{"formula": "Pb2V3O18Se5", "sg": "Pnma", "xc": "HSE06+D3", "formation energy [eV per atom]": -1.43}
{"formula": "RhTe2", "sg": "Pa-3", "xc": "r2SCAN", "formation energy [eV per atom]": -0.43}
{"formula": "RhRu3", "sg": "Pmmn", "xc": "r2SCAN", "formation energy [eV per atom]": 0.01}
{"formula": "In5P2Sb3", "sg": "I-4m2", "xc": "optB86b-vdW", "remark": "doubtful: it includes the strain energy of another functional's geometry", "formation energy [eV per atom]": -0.07}
{"formula": "HfLi2CaSrSe5", "sg": "Cm", "xc": "BEEF-vdW", "formation energy [eV per atom]": -1.59}
{"formula": "HgGaCl3", "sg": "P21", "xc": "r²SCAN+rVV10", "formation energy [eV per atom]": -1.09}
{"formula": "Sr2MgSb2", "sg": "Cmc21", "xc": "SCAN+rVV10", "remark": "doubtful: it includes the strain energy of another functional's geometry", "formation energy [eV per atom]": -1.03}
{"formula": "Ir3TiHf2", "sg": "Immm", "xc": "r2SCAN", "formation energy [eV per atom]": -1.04}
{"formula": "C8H4Cl2CuN2S4", "sg": "C2/m", "xc": "r²SCAN+rVV10", "formation energy [eV per atom]": 0.03}
{"formula": "W4NbSc", "sg": "F-43m", "xc": "r2SCAN", "formation energy [eV per atom]": 0.01}
{"formula": "Hg2W8V4Ti", "sg": "P21/m", "xc": "r2SCAN", "formation energy [eV per atom]": -0.08}
{"formula": "Co5Cr3O16", "sg": "Cm", "xc": "r²SCAN+U", "formation energy [eV per atom]": -1.23}